Calculated properties

| formula | symmetry | functional | net moment [μB/formula unit] |
|---|---|---|---|
| Al₂GeMn | Cmcm | PBEsol | 0.38 |
| La3Pd4Zn4 | Immm | r²SCAN | 0.00 |